{"compound": "Ru2B(0001) slab", "space_group": "P-3m1", "method": "DFT (r2SCAN)", "surface energy σ [J/m²]": 2.18}
{"compound": "Pt3Ge", "space_group": "I4/mcm", "system": "(112) surface", "method": "DFT (r2SCAN)", "remark": "perhaps lowered by a distortion", "surface energy σ [J/m²]": 0.51}
{"compound": "LiAg3Te2(101) slab", "space_group": "P21/c", "method": "DFT (r2SCAN)", "remark": "perhaps lowered by a distortion", "surface energy σ [J/m²]": 0.19}
{"compound": "AgMg2GaS4(110) slab", "space_group": "I-42m", "method": "r2SCAN+rVV10", "surface energy σ [J/m²]": 0.71}
{"compound": "Ca13Rh2(10-3) slab", "space_group": "P-1", "system": "terminated by Ca (out of Ca13Rh2) over Ca12Rh2 (out of Ca13Rh2) and Ca13Rh2", "method": "DFT (r2SCAN)", "surface energy σ [J/m²]": 0.55}
{"compound": "NiCu2Al3(101) slab", "space_group": "P4/mmm", "system": "11.2 Å thick layer", "method": "hybrid DFT (HSE06)", "remark": "doubtful: it includes the strain energy of another functional's geometry", "surface energy σ [J/m²]": 1.59}
{"compound": "Ag2HgGeSe4(101) slab", "space_group": "I-42m", "method": "DFT (r2SCAN)", "surface energy σ [J/m²]": 0.25}
{"compound": "CeB4", "space_group": "P4/mbm", "system": "(211) surface", "method": "DFT (r2SCAN)", "surface energy σ [J/m²]": 2.11}
{"compound": "Cd2B2O5(10-2) slab", "space_group": "P-1", "method": "DFT (r2SCAN)", "surface energy σ [J/m²]": 0.46}
{"compound": "LiFeO2(110) slab", "space_group": "Pnma", "method": "DFT (r2SCAN)", "surface energy σ [J/m²]": 1.09}
{"compound": "Sr7PtGa16Te16Se16(001) slab", "space_group": "P2", "method": "DFT (r2SCAN)", "surface energy σ [J/m²]": 0.38}
{"compound": "Sr4Ca11MgO16", "space_group": "I4/mmm", "system": "(112) surface", "method": "DFT (r2SCAN)", "surface energy σ [J/m²]": 1.57}